Computed values

crystal  space group  theory  cell volume [Å³]  number of atoms in the cell
Nb3Mo3RhAl  Pmm2  PET-OMat-S (machine-learned potential)  131.1  8